Task: estimate the DFT (r2SCAN) result for La2Rh3Al9 (Cmcm).
Answer: cell volume 980.6 Å³, number of formula units Z 4 and volume per atom 17.51 Å³

Task: estimate the DFT (LDA) result for Au5Ag (Cmmm).
Answer: unit cell volume 198.2 Å³, number of atoms in the cell 12 and volume per atom 16.52 Å³

Task: estimate the r²SCANh result for CoAl2O4 (Fd-3m).
Answer: unit cell volume (56 atoms) 527.0 Å³

Task: estimate the DFT (PBE) result for wurtzite ZnS (P63mc).
Answer: unit cell volume 80.78 Å³ and number of atoms in the cell 4

Task: estimate the DFT (r2SCAN) result for InMo3O6 (P1).
Answer: volume of the unit cell 152.6 Å³, number of atoms in the cell 10 and volume per atom 15.26 Å³

Q: What does DFT (r2SCAN) give for LiMoOsAl (F-43m)?
A: The volume of the conventional unit cell (Z = 4) is 220.3 Å³ and the volume per atom is 13.77 Å³.

Task: estimate the DFT (PBE) result for spinel CdCr2Se4 (Fd-3m).
Answer: unit cell volume (56 atoms) 1282 Å³

Task: estimate the DFT (PBEsol) result for Zr4TiNb3Ge4 (I-42m).
Answer: unit cell volume (24 atoms) 432.9 Å³

Q: What does DFT (r2SCAN) give for V8Cr (I4/mmm)?
A: The volume of the unit cell (Z = 2) is 234.3 Å³.

Task: estimate the DFT (PBEsol) result for Zn4Ga2O7 (P63/mmc).
Answer: cell volume 291.0 Å³, number of atoms in the cell 26 and volume per atom 11.19 Å³

Q: What does DFT (r2SCAN) give for CuMnTiS4 (Imma)?
A: The unit-cell volume (28 atoms) is 497.3 Å³.

Task: estimate the DFT (r2SCAN) result for ScGaN2 (P3m1).
Answer: conventional cell volume 46.80 Å³ and number of formula units Z 1

Q: What does r²SCAN+rVV10 give for SrGa2Se4 (Cccm)?
A: The cell volume V is 743.1 Å³ and the number of formula units Z is 4.

Task: estimate the RPBE result for In2PN (P-4m2).
Answer: unit cell volume 85.11 Å³ and number of atoms in the cell 4

Task: estimate the MACE-MPA-0 (machine-learned potential) result for L12 MnNi3 (Pm-3m).
Answer: unit-cell volume 45.77 Å³ and number of atoms in the cell 4

Task: estimate the PET-MAD-S 1.6 (machine-learned potential) result for CdPbF6 (R-3).
Answer: cell volume (hexagonal axes, Z = 3) 378.4 Å³ and volume per atom 15.77 Å³